First-principles data

Q: What does DFT-r2SCAN give for Zr2TcIn in P4/mmm?
A: The unit cell volume is 79.80 Å³ and the number of atoms in the cell is 4.

Task: estimate the DFT-HSE06 result for HgAsN in #156 (remark: doubtful: it relaxed to a cell whose proportions differ from the given one's by over 8%).
Answer: volume of the conventional unit cell (Z = 1) 57.51 Å³

Task: estimate the r2SCAN+rVV10 result for InSn2Bi in Pmmn.
Answer: cell volume V 225.1 Å³ and number of atoms in the cell 8

Q: What does DFT-PBEsol give for HgPo in Fm-3m?
A: The volume of the unit cell is 233.6 Å³ and the number of formula units Z is 4.

Task: estimate the DFT-PBEsol result for MgHg₂ZnTe₄ in #115.
Answer: cell volume 259.5 Å³, number of formula units Z 1 and volume per atom 32.44 Å³

Task: estimate the PET-MAD-S 1.6 (machine-learned potential) result for NbRuC in #156.
Answer: cell volume 38.58 Å³, number of atoms in the cell 3 and volume per atom 12.86 Å³

Q: What does MACE-MPA-0 (machine-learned potential) give for PdIn2 in I4/mmm?
A: The unit cell volume is 123.3 Å³ and the number of formula units Z is 2.

Task: estimate the DFT-PBEsol result for Mg₃Ir₂RhSn₃ in #189.
Answer: volume of the conventional unit cell (Z = 1) 159.0 Å³ and volume per atom 17.67 Å³

Q: What does DFT-r2SCAN give for Sc₃InGa₂ in #123?
A: The unit cell volume (Z = 1) is 118.9 Å³ and the volume per atom is 19.81 Å³.

Q: What does rVV10 give for RhSbSe₄ in #12?
A: The volume of the conventional unit cell (12 atoms) is 293.6 Å³.

Q: What does AM05+U give for Zn₅Se₂Te₃ in #119?
A: The volume of the conventional unit cell is 504.0 Å³ and the number of atoms in the cell is 20.

Q: What does MACE-MPA-0 (machine-learned potential) give for Fe₃CoPt₂Ni₂ in #47?
A: The volume of the unit cell is 102.0 Å³, the number of formula units Z is 1 and the volume per atom is 12.74 Å³.

Task: estimate the r2SCAN+rVV10 result for Li2InGaTe4 in I-4.
Answer: volume of the conventional unit cell (16 atoms) 497.1 Å³ and volume per atom 31.07 Å³

Task: estimate the DFT-HSE06 result for Y4Hf3ZrP4 in C2/m.
Answer: cell volume 495.4 Å³ and number of atoms in the cell 24

Q: What does MS1 give for Ta₃B₂S in #194?
A: The conventional cell volume is 158.8 Å³ and the number of atoms in the cell is 12.

Task: estimate the DFT (LDA) result for TaB₄ in #194.
Answer: cell volume V 84.89 Å³ and number of atoms in the cell 10

Q: What does TPSS give for RhNiSi₄ in #166?
A: The unit-cell volume (hexagonal axes, Z = 3) is 253.1 Å³.

Task: estimate the BLYP result for Ba2FeTaO6 in P4/mmm (remark: not the ground state).
Answer: volume of the conventional unit cell 144.0 Å³ and number of atoms in the cell 10

Q: What does PET-OMat-S+D3(BJ) (machine-learned potential) give for Zn₃S₂Te in #156?
A: The unit cell volume is 133.3 Å³ and the number of formula units Z is 1.

Task: estimate the LAK result for BaCdFeH6 in F-43m.
Answer: volume of the unit cell (36 atoms) 414.0 Å³ and volume per atom 11.50 Å³

Task: estimate the DFT-r2SCAN result for ScFeOs₂ in #225.
Answer: unit cell volume (16 atoms) 236.0 Å³ and volume per atom 14.75 Å³

Task: estimate the DFT (LDA) result for LaSe₂ in #12.
Answer: cell volume V 337.8 Å³ and number of formula units Z 4

Task: estimate the SevenNet-l3i5+D3(BJ) (machine-learned potential) result for rhombohedral CsGeCl3 in R3m.
Answer: cell volume (hexagonal axes, 15 atoms) 468.2 Å³

Q: What does MACE-MPA-0 (machine-learned potential) give for MgZnS₂ in #115?
A: The unit cell volume is 86.64 Å³ and the number of formula units Z is 1.

Q: What does DFT-r2SCAN give for Ag₄Mg₅Ga in #123 (remark: doubtful: it relaxed to a cell whose proportions differ from the given one's by over 8%)?
A: The volume of the unit cell is 180.3 Å³ and the number of atoms in the cell is 10.

Q: What does DFT-r2SCAN give for TiTa₃Al₂C₂ in #156?
A: The cell volume V (Z = 1) is 113.0 Å³ and the volume per atom is 14.13 Å³.

Task: estimate the DFT-r2SCAN result for Gd2Co3Ga9 in Cmcm.
Answer: unit cell volume (56 atoms) 870.8 Å³

Task: estimate the DFT-PBEsol result for SnPb₄Se₂Te₃ in #160.
Answer: volume of the unit cell (hexagonal axes, 30 atoms) 926.8 Å³ and volume per atom 30.89 Å³

Task: estimate the SevenNet-0 (machine-learned potential) result for In2GaP3 in I-4m2.
Answer: unit cell volume 293.2 Å³ and number of atoms in the cell 12

Q: What does DFT-PBEsol give for SnGe₇C₄ in #156?
A: The volume of the unit cell is 190.9 Å³ and the number of atoms in the cell is 12.

Q: What does MACE-MPA-0 (machine-learned potential) give for HfZr₂N₃ in #12?
A: The cell volume is 289.1 Å³ and the number of atoms in the cell is 24.

Task: estimate the r2SCAN+rVV10 result for BeGeF₄ in #4.
Answer: conventional cell volume 166.0 Å³, number of formula units Z 2 and volume per atom 13.83 Å³